Computed values

Q: What does DFT (PBEsol) give for Sc4PbTe3 [Pm-3m]?
A: The unit cell volume is 198.0 Å³, the number of formula units Z is 1 and the volume per atom is 24.75 Å³.

Q: What does PBE+D3 give for RbLiSO [P3m1]?
A: The unit cell volume (8 atoms) is 185.3 Å³.